Calculated properties

SnGe$_3$Se$_4$S$_4$ (space group No. 1) | r²SCAN+D3(BJ) | mean nearest-neighbour (NN) distance of tin for a coordination number of 4: 2.509 Å
ordered Sn$_{0.25}$Si$_{0.75}$ (space group No. 10) | r²SCAN | mean nearest-neighbour (NN) distance of tin for a coordination number of 4: 2.596 Å